Computed values

We ran DFT-r2SCAN on strontium pernitride (space group P42/mnm) and found that its electron density-of-states effective mass is 3.2 mₑ, its NC (300 K) is 1.4e+20 per cm³, its separation between the lowest conduction band and the next one of the same spin is 0.09 eV, its mh* is 2.0 mₑ, its hole DOS mass mdh is 6.1 mₑ and its effective density of states at the valence band edge at 300 K is 3.8e+20 per cm³.
When K2UZrO6 (space group Fm-3m) is calculated with DFT-r2SCAN, the electron density-of-states effective mass is 46 mₑ, the NC (300 K) is 7.8e+21 per cm³, the energy offset of the second conduction band from the first is 0.48 eV, the mh* is 2.8 mₑ, the hole DOS mass mdh is 26 mₑ and the effective density of states at the valence band edge at 300 K is 3.3e+21 per cm³.
When C14H15NO3 (space group P21) is calculated with r²SCAN+rVV10, the electron density-of-states effective mass is 6.4 mₑ, the NC (300 K) is 4.1e+20 per cm³, the energy offset of the second conduction band from the first is 0.03 eV, the mh* is 12 mₑ, the hole DOS mass mdh is 6.6 mₑ and the effective density of states at the valence band edge at 300 K is 4.3e+20 per cm³.
When K2LiAsS4 (space group Fddd) is calculated with r²SCAN+rVV10, the electron density-of-states effective mass is 2.6 mₑ, the NC (300 K) is 1e+20 per cm³, the energy offset of the second conduction band from the first is 0.24 eV, the mh* is 1.6 mₑ, the hole DOS mass mdh is 3.6 mₑ and the effective density of states at the valence band edge at 300 K is 1.7e+20 per cm³.
When NaHg2F5 (space group Cmcm) is calculated with DFT-r2SCAN, the electron density-of-states effective mass is 0.52 mₑ, the NC (300 K) is 9.3e+18 per cm³, the energy offset of the second conduction band from the first is 1.04 eV, the mh* is 3.3 mₑ, the hole DOS mass mdh is 6.2 mₑ and the effective density of states at the valence band edge at 300 K is 3.9e+20 per cm³.
We ran r²SCAN+rVV10 on CsCeCdSe3 (space group Cmcm) and found that its electron density-of-states effective mass is 23 mₑ, its NC (300 K) is 2.8e+21 per cm³, its separation between the lowest conduction band and the next one of the same spin is 0.00 eV, its hole DOS mass mdh is 30 mₑ, its effective density of states at the valence band edge at 300 K is 4.1e+21 per cm³ and its spacing between the uppermost valence band and the next one of like spin is 0.00 eV.
We ran DFT-r2SCAN on BaEu(CN2)Br2 (space group Cm) and found that its electron density-of-states effective mass is 0.31 mₑ, its NC (300 K) is 4.4e+18 per cm³, its separation between the lowest conduction band and the next one of the same spin is 0.42 eV, its energy of the opposite-spin conduction band minimum above the CBM is 0.21 eV, its mh* is 45 mₑ and its hole DOS mass mdh is 16 mₑ.
We ran r²SCAN+rVV10 on RbCd4AsP2 (space group R-3m) and found that its electron density-of-states effective mass is 0.063 mₑ, its NC (300 K) is 4e+17 per cm³, its energy offset of the second conduction band from the first is 0.67 eV, its mh* is 0.50 mₑ, its hole DOS mass mdh is 1.0 mₑ and its effective density of states at the valence band edge at 300 K is 2.6e+19 per cm³.
We ran r²SCAN+rVV10 on ordered K0.5Li0.5MgBr3 (space group C2/c) and found that its electron density-of-states effective mass is 0.39 mₑ, its NC (300 K) is 6.2e+18 per cm³, its energy offset of the second conduction band from the first is 1.13 eV, its mh* is 13 mₑ, its hole DOS mass mdh is 11 mₑ and its effective density of states at the valence band edge at 300 K is 9.1e+20 per cm³.
We ran r²SCAN+rVV10 on FrNpS2 (space group P63/mmc) and found that its electron density-of-states effective mass is 0.77 mₑ, its NC (300 K) is 1.7e+19 per cm³, its separation between the lowest conduction band and the next one of the same spin is 0.04 eV, its mh* is 0.88 mₑ, its hole DOS mass mdh is 2.8 mₑ and its effective density of states at the valence band edge at 300 K is 1.2e+20 per cm³.
When Ce3CrN6 (space group Cmc21) is calculated with DFT-r2SCAN, the electron density-of-states effective mass is 38 mₑ, the NC (300 K) is 5.9e+21 per cm³, the energy offset of the second conduction band from the first is 0.00 eV, the mh* is 2.7 mₑ, the hole DOS mass mdh is 4.6 mₑ and the effective density of states at the valence band edge at 300 K is 2.5e+20 per cm³.
We ran DFT-r2SCAN on Sr2RhSbO6 (space group P21/c) and found that its electron density-of-states effective mass is 3.0 mₑ, its NC (300 K) is 1.3e+20 per cm³, its energy offset of the second conduction band from the first is 0.00 eV, its mh* is 2.1 mₑ, its hole DOS mass mdh is 4.0 mₑ and its effective density of states at the valence band edge at 300 K is 2e+20 per cm³.
We ran r²SCAN+rVV10 on BaSr2PbS4 (space group Imma) and found that its electron density-of-states effective mass is 0.58 mₑ, its NC (300 K) is 1.1e+19 per cm³, its energy offset of the second conduction band from the first is 0.08 eV, its mh* is 1.1 mₑ, its hole DOS mass mdh is 2.3 mₑ and its effective density of states at the valence band edge at 300 K is 8.7e+19 per cm³.
Experimentally, SiC (4H, P63mc) has a hole mass of 1 m_e (density-of-states). When 27H-SiC (space group P3m1) is calculated with DFT-r2SCAN, the electron density-of-states effective mass is 0.95 mₑ, the NC (300 K) is 2.3e+19 per cm³, the energy offset of the second conduction band from the first is 0.04 eV, the mh* is 1.7 mₑ, the hole DOS mass mdh is 2.0 mₑ and the effective density of states at the valence band edge at 300 K is 7.2e+19 per cm³.
When Na2CrVSe4 (space group P2/m) is calculated with DFT-r2SCAN, the electron density-of-states effective mass is 0.71 mₑ, the NC (300 K) is 1.5e+19 per cm³, the separation between the lowest conduction band and the next one of the same spin is 1.60 eV, the energy of the opposite-spin conduction band minimum above the CBM is 1.11 eV, the mh* is 2.0 mₑ and the hole DOS mass mdh is 3.8 mₑ.
When YIn3Br6 (space group P21/c) is calculated with r²SCAN+rVV10, the electron density-of-states effective mass is 2.3 mₑ, the NC (300 K) is 9e+19 per cm³, the energy offset of the second conduction band from the first is 0.00 eV, the mh* is 1.9 mₑ, the hole DOS mass mdh is 4.0 mₑ and the effective density of states at the valence band edge at 300 K is 2e+20 per cm³.
We ran r²SCAN+U+rVV10 on Na2MnSnI6 (space group R3) and found that its electron density-of-states effective mass is 2.9 mₑ, its NC (300 K) is 1.3e+20 per cm³, its separation between the lowest conduction band and the next one of the same spin is 0.22 eV, its mh* is 2.3 mₑ, its hole DOS mass mdh is 2.4 mₑ and its effective density of states at the valence band edge at 300 K is 9.3e+19 per cm³.
We ran r²SCAN+U on CoAuF5 (space group C2/c) and found that its electron density-of-states effective mass is 8.5 mₑ, its NC (300 K) is 6.2e+20 per cm³, its separation between the lowest conduction band and the next one of the same spin is 0.06 eV, its mh* is 12 mₑ, its hole DOS mass mdh is 17 mₑ and its effective density of states at the valence band edge at 300 K is 1.8e+21 per cm³.
When ZnCoCm2O6 (space group R-3) is calculated with r²SCAN+U, the electron density-of-states effective mass is 4.0 mₑ, the NC (300 K) is 2e+20 per cm³, the separation between the lowest conduction band and the next one of the same spin is 0.20 eV, the mh* is 8.3 mₑ, the hole DOS mass mdh is 19 mₑ and the effective density of states at the valence band edge at 300 K is 2.1e+21 per cm³.
When CsLaO2 (space group R-3m) is calculated with DFT-r2SCAN, the electron density-of-states effective mass is 1.3 mₑ, the NC (300 K) is 3.6e+19 per cm³, the energy offset of the second conduction band from the first is 2.38 eV, the mh* is 1.7 mₑ, the hole DOS mass mdh is 7.0 mₑ and the effective density of states at the valence band edge at 300 K is 4.6e+20 per cm³.
We ran DFT-r2SCAN on GeAs2O4 (space group P21/c) and found that its electron density-of-states effective mass is 2.2 mₑ, its NC (300 K) is 8e+19 per cm³, its energy offset of the second conduction band from the first is 0.00 eV, its mh* is 2.1 mₑ, its hole DOS mass mdh is 4.3 mₑ and its effective density of states at the valence band edge at 300 K is 2.2e+20 per cm³.
When NaDyIn2Cl6 (space group R3) is calculated with r²SCAN+rVV10, the electron density-of-states effective mass is 0.90 mₑ, the NC (300 K) is 2.1e+19 per cm³, the energy offset of the second conduction band from the first is 0.34 eV, the mh* is 2.4 mₑ, the hole DOS mass mdh is 7.9 mₑ and the effective density of states at the valence band edge at 300 K is 5.6e+20 per cm³.
We ran r²SCAN+rVV10 on BaGa2Te2Se2 (space group Cccm) and found that its electron density-of-states effective mass is 0.34 mₑ, its NC (300 K) is 5.1e+18 per cm³, its energy offset of the second conduction band from the first is 1.30 eV, its mh* is 0.74 mₑ, its hole DOS mass mdh is 1.6 mₑ and its effective density of states at the valence band edge at 300 K is 5.3e+19 per cm³.
We ran DFT-r2SCAN on Rb2B4O5(OH)4·H2O (space group P-1) and found that its electron density-of-states effective mass is 0.58 mₑ, its NC (300 K) is 1.1e+19 per cm³, its energy offset of the second conduction band from the first is 1.64 eV, its mh* is 31 mₑ, its hole DOS mass mdh is 13 mₑ and its effective density of states at the valence band edge at 300 K is 1.2e+21 per cm³.